Crystal & Space group & Theory & E_hull [meV atom⁻¹] & Cohesive energy (E_coh) [eV per atom] & Density of states at the Fermi level [per eV per atom] & Unrenormalized Sommerfeld coefficient γ0 [mJ/(mol K²)] & Calculated density [g/cm3] & Spin-orbit-corrected formation energy per atom [eV per atom] \\
\hline
La4CBi2 & I4/mmm, No. 139 & r2SCAN+rVV10 & 36 & 5.07 & 0.78 & 12.81 & 7.41 & -0.805 \\